formula  space group  method  remark  result  observed
Tb3FeGaS7  P63, hexagonal  r2SCAN meta-GGA  4f levels left out  energy above hull 12 meV/atom; density 5.55 g/cm³; net moment without 4f moments 0.00 μB per formula unit  -
ZrMo2O8  P-3m1  r2SCAN meta-GGA  -  energy above hull 6 meV/atom; cohesive energy 6.14 eV/atom; density 3.71 g/cm³  ZrMo2O8 (phase not stated): density 3.9 g/cm³
Na5Y4Si4O16F  I-4, tetragonal  r2SCAN meta-GGA  -  energy above hull 3 meV/atom; cohesive energy 6.09 eV/atom; density 3.95 g/cm³  -
Cs2PuBr4F2  C2/m, monoclinic  r2SCAN+rVV10  -  energy above hull 63 meV/atom; cohesive energy 3.89 eV/atom; density 4.97 g/cm³; formation energy with spin-orbit coupling -2.462 eV/atom  -
Ti4O3F9  C2, monoclinic  r2SCAN+U  -  energy above hull 16 meV/atom; density 3.13 g/cm³  -
Li4MnH6  Im-3m  r2SCAN meta-GGA  -  energy above hull 43 meV/atom; cohesive energy 2.46 eV/atom; density 1.48 g/cm³  -
PS3F  Pc, monoclinic  r2SCAN+rVV10  -  energy above hull 79 meV/atom; cohesive energy 3.47 eV/atom; density 2.17 g/cm³  -
TlCrGe2Br8  P-3, trigonal  r2SCAN+U+rVV10  -  energy above hull 41 meV/atom; density 4.95 g/cm³; formation energy with spin-orbit coupling -0.725 eV/atom  -
C8H6Cl2HgN4  P2/c, monoclinic  r2SCAN+rVV10  -  energy above hull 270 meV/atom; cohesive energy 4.75 eV/atom; density 2.93 g/cm³; formation energy with spin-orbit coupling -0.072 eV/atom  -
Y3AsO7  Cmcm, orthorhombic  r2SCAN meta-GGA  -  energy above hull 33 meV/atom; cohesive energy 6.35 eV/atom; density 5.53 g/cm³  -
(NH4)2C6O8N6  C2/m, monoclinic  r2SCAN+rVV10  -  energy above hull 527 meV/atom; cohesive energy 4.43 eV/atom; density 1.94 g/cm³  -
CdAl2Br6Cl2  P-3, trigonal  r2SCAN+rVV10  -  energy above hull 50 meV/atom; cohesive energy 3.14 eV/atom; density 3.40 g/cm³  -
Cs3NaNp2Se6  C2/m, monoclinic  r2SCAN+rVV10  -  energy above hull 0.0 meV/atom; cohesive energy 4.08 eV/atom; density 5.76 g/cm³; formation energy with spin-orbit coupling -1.613 eV/atom  -
Cs4Ge2S7  C2/c, monoclinic  r2SCAN+rVV10  -  energy above hull 1 meV/atom; cohesive energy 3.60 eV/atom; density 3.54 g/cm³  -
CaZrTeO6  P312, trigonal  r2SCAN meta-GGA  -  energy above hull 49 meV/atom; cohesive energy 5.52 eV/atom; density 4.78 g/cm³; formation energy with spin-orbit coupling -2.505 eV/atom  -
RbK2GaAs2  Ibam, orthorhombic  r2SCAN+rVV10  -  energy above hull 22 meV/atom; cohesive energy 2.54 eV/atom; density 3.29 g/cm³  -
TiOS  P21/m, monoclinic  r2SCAN+rVV10  -  energy above hull 101 meV/atom; cohesive energy 5.96 eV/atom; density 3.23 g/cm³  -
KBiO3  Pn-3, cubic  r2SCAN meta-GGA  -  energy above hull 6 meV/atom; cohesive energy 3.61 eV/atom; density 5.83 g/cm³; formation energy with spin-orbit coupling -1.191 eV/atom  -
C18H16O6  P-1, triclinic  r2SCAN+rVV10  -  energy above hull 246 meV/atom; cohesive energy 5.10 eV/atom; density 1.50 g/cm³  -
MgVF5  P21/c, monoclinic  r2SCAN+U  -  energy above hull 44 meV/atom; density 3.34 g/cm³  -
K2Ba3Br8  Cmmm, orthorhombic  r2SCAN+rVV10  -  energy above hull 93 meV/atom; cohesive energy 3.85 eV/atom; density 3.86 g/cm³  -
CrB6H16  P-1, triclinic  r2SCAN+rVV10  -  energy above hull 37 meV/atom; cohesive energy 3.48 eV/atom; density 1.19 g/cm³  -
Nb(S2)(P2S6)  Cmce, orthorhombic  r2SCAN+rVV10  -  energy above hull 10 meV/atom; cohesive energy 4.01 eV/atom; density 2.43 g/cm³  -
TlAc2InO6  P21/c, monoclinic  r2SCAN meta-GGA  -  energy above hull 3 meV/atom; cohesive energy 5.36 eV/atom; density 9.40 g/cm³; formation energy with spin-orbit coupling -2.490 eV/atom  -
NaInP2O7  P21/c  r2SCAN meta-GGA  -  energy above hull 0.0 meV/atom; cohesive energy 5.10 eV/atom; density 3.70 g/cm³  -
LaPa3N6  P21/m, monoclinic  r2SCAN meta-GGA  -  energy above hull 0.0 meV/atom; cohesive energy 7.06 eV/atom; density 9.99 g/cm³; formation energy with spin-orbit coupling -1.909 eV/atom  -
SrGe2B2O8  Pnma, orthorhombic  r2SCAN meta-GGA  -  energy above hull 6 meV/atom; cohesive energy 5.85 eV/atom; density 4.13 g/cm³  -
C13H9BrN2O2  P21, monoclinic  r2SCAN+rVV10  -  energy above hull 339 meV/atom; cohesive energy 5.17 eV/atom; density 1.86 g/cm³  -
As2Se2Cl  P-1  r2SCAN+rVV10  -  energy above hull 63 meV/atom; cohesive energy 2.84 eV/atom; density 3.91 g/cm³  -
Zn4B2O7  C2  r2SCAN meta-GGA  -  energy above hull 120 meV/atom; cohesive energy 4.85 eV/atom; density 3.89 g/cm³  -
MgCd3Se4  P-43m, cubic  r2SCAN+rVV10  -  energy above hull 8 meV/atom; cohesive energy 2.98 eV/atom; density 5.06 g/cm³  -
Ba12PtAg6  R-3, rhombohedral  r2SCAN meta-GGA  -  energy above hull 54 meV/atom; cohesive energy 2.73 eV/atom; density 4.73 g/cm³; formation energy with spin-orbit coupling -0.229 eV/atom  -